Computed values

a Ta2VFe(110) slab in P4/mmm (t_film = 4.3 Å) was studied in GGA-PBEsol, where its mean distance to the nearest neighbour equals 2.432 Å, its distance between the film's outermost nuclei equals 2.216 Å and its shortest distance between two atoms equals 2.403 Å.
Hf2ZrNi4Bi2Sb2 in I-42m was studied in r²SCAN, where its electron density of states mass equals 0.94 m_e, its effective density of conduction states at 300 K equals 2.3e+19 per cm³, its distance to the next conduction band equals 0.04 eV, its hole mass equals 0.56 m_e, its hole density of states mass equals 1.7 m_e and its effective density of valence states at 300 K equals 5.4e+19 per cm³.
Within r²SCAN+U, Ti3TaO8 in P2 is found to have a mean Bader basin volume (Ti) of 7.3 Å³, a mean Bader basin volume (Ta) of 9.0 Å³ and a mean Bader basin volume (O) of 12.3 Å³.
Mg2Pt2In in C2/c was studied in r²SCAN, where its quadrupole coupling size (In) equals 315 MHz and its highest NQR line (In) equals 52.5 MHz.
Within r²SCAN+U, BaPu(BO3)2 in R-3 is found to have a formation energy of -3.1 eV/atom.
Within AM05+U, LiCaBN2 in I-4m2 is found to have a mean electron effective mass of 0.55 m_e.
Within GW (G₀W₀@r²SCAN), orthorhombic La2Ti2O7 in Cmc21 is found to have a computed band gap of 4.8 eV. When La2Ti2O7 (monoclinic perovskite, P21) is measured, the band gap is 3.8 eV.
Zn2MnO4 in P4322 (at T = 600 K) was studied in r²SCAN+U, where its median free path (heat carriers) equals 68 nm, its median speed (heat carriers) equals 3.5 km/s and its median lifetime (heat carriers) equals 17 ps.